Computed values

r²SCAN predicts that IrSc₅ (space group C2/m) has a formation energy of -0.38 eV atom⁻¹.
r²SCAN gives AgPdScY (space group F4̄3m) a reflectivity for light of wavelength 450 nm of 21 %, a reflectivity for light of wavelength 550 nm of 52 %, a reflectivity for light of wavelength 633 nm of 55 % and a reflectivity for light of wavelength 650 nm of 55 %.
r²SCAN+rVV10 predicts that Li2IrCl6 (space group R-3) has a binding energy per atom relative to free atoms (SOC included) of 3.32 eV atom⁻¹.
r²SCAN+U gives WCrF₆ (space group R3̄) an electron effective mass for density of states calculations of 7.0 m0, a conduction-band effective DOS at 300 K of 4.6e+20 cm^-3, a separation between the lowest conduction band and the next one of the same spin of 0.00 eV, a separation between the spin-up and spin-down conduction band minima of 0.90 eV, a hole mass of 7.5 m0 and a hole density-of-states effective mass of 6.3 m0.